Calculated properties

monoclinic Mg(NH$_3$)$_2$Cl$_2$ in C2/m, Cl vacancy by r2SCAN+rVV10 with HSE06 band edges (remark: The perfect crystal gains by a distortion that a defect or a carrier set off in another calculation, so it is probably unstable at 0 K, and these numbers are for the undistorted form) => unpaired electrons (charge +1) 0.00, unpaired electrons (charge 0) 1, unpaired electrons (charge -1) 0.00